## Ge4SSe3 (space group P4/mmm)
GGA-PBEsol results
volume of the unit cell: 167.3 Å³
number of formula units Z: 1
volume per atom: 20.92 Å³

## L21 Ru2TiSn
HSE results
unit cell volume (Z = 4): 241.0 Å³

## VSe (space group Cmcm)
MACE-MPA-0 (machine-learned potential) results
remark: doubtful: it relaxed to a cell whose proportions differ from the given one's by over 8%
unit cell volume (Z = 4): 143.4 Å³

## MoGe (space group P-6m2)
revPBE results
unit cell volume (Z = 1): 32.87 Å³

## Ta2AlGaB2 (space group Pm)
r²SCAN results
unit-cell volume: 74.65 Å³
number of formula units Z: 1
volume per atom: 12.44 Å³

## Cs3YNb2O8 (space group P-3m1)
r2SCAN+D3(BJ) results
unit cell volume (14 atoms): 283.3 Å³

## ilmenite-type MnTiO3
B3LYP results
unit cell volume (hexagonal axes, 30 atoms): 332.7 Å³

## HfVSi2O7 (space group C2)
AM05 results
cell volume V (Z = 2): 253.5 Å³

## InGa2Al2P5 (space group I-4m2)
HSE results
cell volume V: 428.2 Å³
number of formula units Z: 2

## Y3P (space group Pnma)
r2SCAN+rVV10 results
cell volume V (Z = 4): 421.9 Å³

## kesterite-type Cu2ZnSnS4
DFT-LDA results
unit-cell volume: 302.2 Å³
number of formula units Z: 2

## AuCrS2 (space group R-3m)
r2SCAN+rVV10 results
unit cell volume (hexagonal axes): 227.4 Å³
number of atoms in the cell: 12

## KAgCdTe2 (space group I-4m2)
r²SCAN results
volume of the conventional unit cell: 316.2 Å³
number of formula units Z: 2

## HfTa2C3 (space group Immm)
WC results
volume of the unit cell: 136.6 Å³
number of atoms in the cell: 12

## BeCu2SnS4 (space group I-42m)
HSE results
cell volume V: 295.6 Å³
number of atoms in the cell: 16

## fcc La (space group Fm-3m)
r²SCAN results
cell volume V: 147.0 Å³
number of atoms in the cell: 4

## LiP (space group P2_1/c)
r²SCAN results
conventional cell volume: 250.7 Å³
number of formula units Z: 8

## MnTe2 (space group P-3m1)
r²SCAN results
unit cell volume (Z = 1): 81.93 Å³

## YbRhGaGe (space group Pnma)
r²SCAN results
cell volume V: 285.4 Å³
number of formula units Z: 4

## CdGeAs2 (space group C2)
optB88-vdW results
unit cell volume: 216.6 Å³
number of atoms in the cell: 8
volume per atom: 27.07 Å³

## CePtSi (space group I41md)
r²SCAN results
cell volume: 256.4 Å³
number of atoms in the cell: 12
volume per atom: 21.37 Å³

## Fe2Ni3Rh (space group Cmmm)
r²SCAN results
conventional cell volume: 140.0 Å³
number of formula units Z: 2
volume per atom: 11.67 Å³

## K2CuPO4 (space group C2/m)
HSE results
unit cell volume: 528.6 Å³
number of atoms in the cell: 32

## ScRhH3 (space group Cmcm)
GGA-PBEsol results
cell volume V: 169.2 Å³
number of atoms in the cell: 20

## Mo3Si4 (space group I4/mmm)
GGA-PBEsol results
cell volume: 189.8 Å³
number of atoms in the cell: 14

## Sr2PtH2I2 (space group P-3m1)
r2SCAN+rVV10 results
volume of the unit cell: 195.4 Å³
number of formula units Z: 1
volume per atom: 27.91 Å³

## Gd2V2O7 (space group P-1)
r2SCAN+U results
cell volume V: 285.8 Å³
number of formula units Z: 2

## Tl2Hg3Te4 (space group C2/c)
PBE+D3 results
volume of the unit cell: 1142 Å³
number of atoms in the cell: 36

## Ge2BiGaTe5 (space group P3m1)
rev-vdW-DF2 results
cell volume: 260.8 Å³
number of formula units Z: 1
volume per atom: 28.98 Å³

## TiCuRhGa (space group F-43m)
GGA-PBEsol results
unit cell volume: 217.6 Å³
number of atoms in the cell: 16
volume per atom: 13.60 Å³

## FePt6Ag (space group I4/mmm)
GGA-PBEsol results
volume of the unit cell (16 atoms): 236.6 Å³
volume per atom: 14.79 Å³

## HfNbCPb (space group P-3m1)
SOGGA results
volume of the conventional unit cell (8 atoms): 133.1 Å³